DFT results

A random alloy of Ru0.25Ti0.75 (space group P63/mmc) was studied in r2SCAN meta-GGA (remark: The cell didn't keep the structure that is given, since the atoms of one kind of site moved 0.43 Å together, its atoms lie 0.42 Å (rms) from their sites and it was strained by 11%, so its values are those of a distorted form), where its energy of mixing equals -292.2 meV atom⁻¹, its ΔH_mix/[x(1 − x)] equals -1.559 eV per shared site, its density ρ equals 6.45 g/cm³ and its departure of the cell volume from Vegard's law (positive if larger) equals -1.2 %.
A random alloy of Ti0.233Zr0.767S3 (space group P21/m) was studied in r2SCAN+rVV10, where its energy of mixing equals 6.6 meV atom⁻¹, its ΔH_mix/[x(1 − x)] equals 0.148 eV per shared site, its density ρ equals 3.60 g/cm³ and its departure of the cell volume from Vegard's law (positive if larger) equals 0.3 %.
Within r2SCAN meta-GGA, a substitutionally disordered alloy of Y5Ir0.5Rh1.5In4 (space group No. 55) is found to have an energy of mixing of -0.7 meV atom⁻¹, a ΔH_mix/[x(1 − x)] of -0.020 eV per shared site, a density ρ of 7.24 g/cm³ and a departure of the cell volume from Vegard's law (positive if larger) of 0.0 %.
A substitutionally disordered alloy of Sr0.25Ca0.75V3O7 (space group No. 62) was studied in r2SCAN+U, where its energy of mixing equals 2.4 meV atom⁻¹, its ΔH_mix/[x(1 − x)] equals 0.139 eV per shared site, its net spin magnetic moment per atom equals 0.00 μB/atom, its density ρ equals 3.63 g/cm³ and its departure of the cell volume from Vegard's law (positive if larger) equals -0.4 %.
A substitutionally disordered alloy of Sc3InN0.5C0.5 (space group No. 221) was studied in r2SCAN meta-GGA, where its energy of mixing equals -6.2 meV atom⁻¹, its ΔH_mix/[x(1 − x)] equals -0.124 eV per shared site, its density ρ equals 4.79 g/cm³ and its departure of the cell volume from Vegard's law (positive if larger) equals 0.0 %.
Within r2SCAN meta-GGA, a substitutionally disordered alloy of Cu0.25Ag0.75AlS2 (space group No. 122) is found to have an energy of mixing of 10.5 meV atom⁻¹, a ΔH_mix/[x(1 − x)] of 0.224 eV per shared site, a density ρ of 3.81 g/cm³ and a departure of the cell volume from Vegard's law (positive if larger) of -0.1 %.
A random alloy of Pb0.5La0.5Te (space group Fm-3m) was studied in r2SCAN+rVV10 (remark: The cell didn't keep the structure that is given, since its atoms moved up to 1.4 Å from their sites, so its values are those of a distorted form), where its energy of mixing equals 18.2 meV atom⁻¹, its ΔH_mix/[x(1 − x)] equals 0.146 eV per shared site, its density ρ equals 7.11 g/cm³ and its departure of the cell volume from Vegard's law (positive if larger) equals 3.5 %.
A substitutionally disordered alloy of CaAu0.5Zn1.5 (space group No. 74) was studied in r2SCAN meta-GGA, where its energy of mixing equals -41.8 meV atom⁻¹, its ΔH_mix/[x(1 − x)] equals -0.334 eV per shared site, its density ρ equals 6.25 g/cm³ and its departure of the cell volume from Vegard's law (positive if larger) equals -0.5 %.